Calculated properties

scandium tantalate [No. 115]; r²SCAN; conventional cell volume (6 atoms) 63.07 Å³
Cs3SbO4 [No. 215]; r²SCAN; volume of the unit cell 222.6 Å³; number of atoms in the cell 8
In2GaAlAs4 [Pmm2]; LDA; cell volume 198.0 Å³; number of atoms in the cell 8; volume per atom 24.75 Å³
Rb2NiAs2 [No. 63]; PBEsol; volume of the unit cell (Z = 4) 561.3 Å³
NaTlCaO3 [No. 11]; r²SCAN; unit-cell volume 164.2 Å³; number of formula units Z 2
Mn2PtO6 [No. 12]; LDA; unit cell volume (Z = 2) 176.6 Å³
Na3W4O12 [No. 229]; PET-OMAD-S (machine-learned potential); cell volume 460.8 Å³; number of atoms in the cell 38
Y2Pt4InAl [No. 164]; r²SCAN; unit cell volume 155.6 Å³; number of atoms in the cell 8; volume per atom 19.45 Å³